Calculated properties

Task: estimate the EAM (force field) result for AlCu (space group P2₁/m, no. 11) (remark: doubtful: it relaxed to a cell whose proportions differ from the given one's by over 8%).
Answer: unit-cell volume 50.97 Å³ and number of formula units Z 2

Task: estimate the r2SCAN result for rock-salt YSe (space group Fm-3m).
Answer: unit cell volume (8 atoms) 191.0 Å³

Task: estimate the r2SCAN result for SnGeAs₂ (space group I4̄2d, no. 122).
Answer: volume of the unit cell 410.1 Å³, number of formula units Z 4 and volume per atom 25.63 Å³

Task: estimate the PET-OMat-S (machine-learned potential) result for BaAs₂P (space group C2/m, no. 12).
Answer: cell volume V (16 atoms) 443.4 Å³

Task: estimate the r2SCAN result for Sc₄RuRhPb₂ (space group P4/mmm, no. 123).
Answer: unit cell volume (Z = 1) 163.8 Å³

Q: What does PET-OMAD-S (machine-learned potential) give for LaAuIn (space group Pnma, no. 62)?
A: The volume of the conventional unit cell is 295.9 Å³ and the number of formula units Z is 4.

Task: estimate the r²SCAN+rVV10 result for NbNi₃P₃ (space group Pbam, no. 55).
Answer: volume of the conventional unit cell 362.6 Å³, number of formula units Z 4 and volume per atom 12.95 Å³

Task: estimate the r2SCAN result for NaClO₄·H₂O (space group C2/c, no. 15).
Answer: conventional cell volume (Z = 8) 869.0 Å³ and volume per atom 12.07 Å³